Q: What does r²SCAN+rVV10 give for cubic ZnS(110) covered by tetragonal TiAlN2(001) [rock salt (100)]?
A: The shortest distance across the interface is 2.60 Å and the dipole-induced potential shift at the interface is -2.42 eV.

Task: estimate the r2SCAN meta-GGA result for CoNb in P4/mmm, #123.
Answer: computed energy band gap 0.0 eV

Q: What does r²SCAN with spin–orbit coupling give for hexagonal ZrO in P-62m, #189 (remark: The undoped crystal's own electrons and holes change the coefficient by 10 μV/K or more up to 10²⁰ per cm³ at 300 K, up to 10²¹ at 600 K and up to 10²¹ at 900 K, and the second set's often at heavier doping and lower temperature too. Those values hang on the overlap, and on giving electrons and holes the same relaxation time. r2SCAN can close a real gap. HSE06 gives these bands no gap)?
A: The thermopower S (undoped, T = 300 K) is 9 μV K⁻¹, the thermopower S (undoped, T = 600 K) is 7 μV K⁻¹ and the thermopower S (undoped, T = 900 K) is 2 μV K⁻¹.

Q: What does r2SCAN meta-GGA give for the (2 1 1) surface plane of Ni4HfP2 in P42/mnm, #136 (terminated by Ni over NiP)?
A: The Ni surface-atom displacement along the outward normal, referenced to the slab center is -0.13 Å.

Task: estimate the r2SCAN meta-GGA result for Co7Ni3 in Amm2.
Answer: ωp 6.58 eV, root mean square (RMS) electron velocity on the Fermi surface 4.95 ×10⁵ m/s, ρλ 7.69 ×10⁻¹⁶ Ω m², lowest Drude plasma frequency 6.47 eV, max. plasma freq. 6.69 eV and resistivity–mean free path product along the best axis 7.10 ×10⁻¹⁶ Ω m²

Task: estimate the r2SCAN meta-GGA result for Ga4PtNiY2 in Amm2, #38.
Answer: second-order elastic constant C44 48.2 GPa, second-order elastic constant C55 62.9 GPa and second-order elastic constant C66 94.8 GPa

Q: What does HSE06 hybrid DFT give for interstitial Ag in amorphous ZrO2 (mean over sites) (remark: this method missed its lab check; a learned potential made the glass; often inside a band)?
A: The vertical trap level above the valence band edge for q = +2 → +3 is -0.32 eV, the vertical transition level (+2 → +3), depth below the conduction band minimum is 5.60 eV, the vertical trap level above the valence band edge for q = +1 → +2 is 0.01 eV and the vertical transition level (+1 → +2), depth below the conduction band minimum is 5.25 eV.

Task: estimate the r2SCAN meta-GGA result for Li2PuPd2P2 in R-3m.
Answer: net magnetization 0.7 Bohr magnetons per atom